Calculated properties

Q: What does r2SCAN meta-GGA give for Sr2InSn intermetallic (P21/m, #11)?
A: The states at Fermi level with spin-orbit coupling is 0.45 per eV per atom.

Q: What does r2SCAN meta-GGA give for SrEuTl2 intermetallic (P4/mmm, #123)?
A: The states at Fermi level with spin-orbit coupling is 0.65 per eV per atom.

Task: estimate the r2SCAN meta-GGA result for BaTaS3 (Pm-3m).
Answer: states at Fermi level with spin-orbit coupling 0.25 per eV per atom

Q: What does r2SCAN meta-GGA give for Cr3MnPt12 intermetallic (P4/mmm, #123)?
A: The states at Fermi level with spin-orbit coupling is 1.05 per eV per atom and the cohesive energy with spin-orbit coupling is 5.08 eV/atom.

Task: estimate the r2SCAN+rVV10 result for samarium gold antimonide (SmAuSb2) (P4/nmm, #129).
Answer: states at Fermi level with spin-orbit coupling 0.30 per eV per atom

Task: estimate the r2SCAN meta-GGA result for Mg4IrCu2 intermetallic (R-3m, #166).
Answer: states at Fermi level with spin-orbit coupling 0.42 per eV per atom and cohesive energy with spin-orbit coupling 3.15 eV/atom

Task: estimate the r2SCAN meta-GGA result for La8Ga2Bi (C2/m).
Answer: states at Fermi level with spin-orbit coupling 0.97 per eV per atom

Task: estimate the r2SCAN meta-GGA result for yttrium iridium zinc carbide (Y2IrZnC) (P4/mmm, #123).
Answer: states at Fermi level with spin-orbit coupling 0.55 per eV per atom and cohesive energy with spin-orbit coupling 5.32 eV/atom

Task: estimate the r2SCAN meta-GGA result for V2WRu intermetallic (P4/mmm, #123).
Answer: states at Fermi level with spin-orbit coupling 0.47 per eV per atom and cohesive energy with spin-orbit coupling 5.99 eV/atom

Q: What does r2SCAN meta-GGA give for Mg2Pd5Au intermetallic (I4/mmm, #139)?
A: The states at Fermi level with spin-orbit coupling is 0.80 per eV per atom.

Task: estimate the r2SCAN meta-GGA result for Hf2WMn3 intermetallic (R-3m, #166).
Answer: states at Fermi level with spin-orbit coupling 0.43 per eV per atom and cohesive energy with spin-orbit coupling 5.01 eV/atom

Task: estimate the r2SCAN meta-GGA result for Ba2Pt2Al intermetallic (C2/c, #15).
Answer: states at Fermi level with spin-orbit coupling 0.22 per eV per atom